Computed values

La4Cu6MgS10 (space group P-1) was studied in r2SCAN shifted to the HSE06 gap, where its refractive index at 589 nm (at 24° from a) equals 2.92, its refractive index at 589 nm (at 26° from b) equals 2.99 and its refractive index at 589 nm (at 40° from c) equals 3.02.
Within r2SCAN shifted to the HSE06 gap, CeN4Rb2U (space group #10) is found to have a refractive index at 589 nm (nearly perpendicular to the ab plane) of 2.23, a refractive index at 589 nm (along b) of 2.69 and a refractive index at 589 nm (at 5° from a) of 2.81.